crystal	space group	system	theory	remark	result
orthorhombic Tl5Y3	Cmcm, no. 63	-	DFT-r2SCAN	-	unscreened plasma frequency 3.20 eV; root-mean-square Fermi velocity 4.72 ×10⁵ m/s; ρ_0λ product 24.1 ×10⁻¹⁶ Ω m²; smallest principal plasma frequency 3.04 eV; ω_p,max 3.32 eV; product of resistivity and electron mean free path along the most favourable axis 23.0 ×10⁻¹⁶ Ω m²
hexagonal AgCsBrF	P63mc, no. 186	-	r2SCAN+rVV10	-	V_zz(Br) -15.9 ×10²¹ V/m²; η of the EFG at Br 0.00; magnitude of C_Q(Br) 119 MHz; max. NQR freq. (Br) 59.3 MHz; V_zz(F) 5.52 ×10²¹ V/m²; η of the EFG at F 0.00
SrReF6	R-3	-	r2SCAN shifted to the HSE06 gap	-	index of refraction at 589 nm for light polarized perpendicular to the c-axis 1.48; index of refraction for c-polarized light (589 nm) 1.49
orthorhombic CuNd2CsSe4	Cmcm, no. 63	-	r2SCAN+rVV10	4f levels left out	E above hull 0.0 meV/atom; mass density 5.80 g cm⁻³
tetragonal Zn2NiCoZr2Sc2	I4mm, no. 107	-	DFT-r2SCAN	doubtful: the average over energy may be far from the value at the Fermi level itself, and can even change the other way	electronic density of states near the Fermi level (within about 0.2 eV) 0.752 states/eV per atom
trigonal HfAl2Ga3La3O14	P321, no. 150	-	DFT-r2SCAN	-	magnetic moment 0.00 μB/atom
rhombohedral ScNiF6	R-3, no. 148	-	r2SCAN+U	-	single-crystal elastic constant C15 5.7 GPa
orthorhombic NiTiGe	Pnma, no. 62	(001)-oriented surface, Ni termination above Ge	DFT-r2SCAN	-	isotropic part of the surface stress tensor (positive for tension) 2.1 N/m